DFT results

* thallium tetrachloroaurate in #15: r2SCAN+rVV10 unit cell volume (24 atoms) 649.2 Å³
* ZnPt2Si2 in #12: WC unit cell volume 160.8 Å³, number of formula units Z 2, volume per atom 16.08 Å³
* lithium nickel oxide in #15: r2SCAN meta-GGA unit cell volume (Z = 4) 132.6 Å³, volume per atom 8.290 Å³
* Lu4Te3S4 in #12: HSE06 hybrid DFT unit cell volume (Z = 2) 581.0 Å³
* AgPSe in #62: r2SCAN+rVV10 unit cell volume (Z = 4) 268.2 Å³
* InGa2AlO6 in #2: r2SCAN meta-GGA unit cell volume 220.0 Å³, number of formula units Z 2
* CaFeSi in #187: r2SCAN meta-GGA unit cell volume 63.66 Å³, number of atoms in the cell 3
* Li2SrBr4 in #36: r2SCAN meta-GGA unit cell volume 720.2 Å³, number of formula units Z 4, volume per atom 25.72 Å³
* wurtzite boron phosphide: DFT-LDA unit cell volume 45.28 Å³, number of atoms in the cell 4, volume per atom 11.32 Å³
* La3Se4 in #220: rVV10 unit cell volume (28 atoms) 775.3 Å³
* CdLaSn in P63/mmc: SevenNet-0 (machine-learned potential) unit cell volume 173.7 Å³, number of atoms in the cell 6
* W2GeSi3 in Cm: DFT (PBEsol) unit cell volume 164.9 Å³, number of formula units Z 2